DFT results

compound	space group	functional	result
Cr2SbTe6	P-31m	r²SCAN+rVV10	conventional cell volume 251.4 Å³; number of atoms in the cell 9
Ti2MoAl	Pmma	DFT-r2SCAN	conventional cell volume 128.7 Å³; number of formula units Z 2; volume per atom 16.09 Å³
In2SeS	P-6m2	r²SCAN+rVV10	conventional cell volume 223.4 Å³; number of formula units Z 2
stannite-type Cu2ZnGeSe4	-	r²SCAN0	conventional cell volume (Z = 2) 346.9 Å³
Ir2CuNiAl4	C222	DFT-r2SCAN	conventional cell volume 209.8 Å³; number of atoms in the cell 16
NpCo2Si2	I4/mmm	DFT-r2SCAN	conventional cell volume 147.3 Å³; number of atoms in the cell 10
Cu3(AsF6)F6	Im-3m	DFT-r2SCAN	conventional cell volume (Z = 2) 439.0 Å³; volume per atom 13.72 Å³
CsYO2	P6_3/mmc	MACE-MPA-0 (machine-learned potential)	conventional cell volume 152.1 Å³; number of atoms in the cell 8
Pd2Cu5Sn	P4/mmm	DFT-r2SCAN	conventional cell volume (Z = 1) 108.5 Å³; volume per atom 13.56 Å³
In6Se3S2	R-3m	DFT-PBEsol	conventional cell volume (hexagonal axes) 809.7 Å³; number of atoms in the cell 33
Sr3CuTa2O9	C2/m	DFT-r2SCAN	conventional cell volume 386.1 Å³; number of formula units Z 2; volume per atom 12.87 Å³
MgSc3Ni2	P4/mmm	DFT-PBEsol	conventional cell volume (Z = 1) 107.0 Å³; volume per atom 17.83 Å³